compound, method, remark, result
amorphous Si84B10Ba6 oxynitride with 68% N, r2SCAN+rVV10, a learned potential made the glass, site-averaged B Born charge 1.95 e; site-averaged Ba Born charge 2.69 e; site-averaged N Born charge -2.26 e; site-averaged O Born charge -1.93 e; site-averaged Si Born charge 3.18 e
"amorphous Si–B–O (23.6 at.% Si, 11.6 at.% B and 64.7 at.% O)", r2SCAN+rVV10, a learned potential made the glass, site-averaged B Born charge 2.21 e; site-averaged O Born charge -1.57 e; site-averaged Si Born charge 3.25 e